Computed values

DFT (r2SCAN) run on ScNi4Sn (space group F-43m, No. 216) finished: plasma energy ħω_p = 3.0 eV, root-mean-square Fermi velocity = 0.27 ×10⁶ m/s, total density of states at EF (spin up + spin down) = 0.60 per eV per atom, dimensionless electron–phonon coupling (EPC) strength λ = 0.38, electron-phonon coupling parameter for transport = 0.38, phonon energy ħω where cumulative λtr(ω) reaches λtr/2 = 12 meV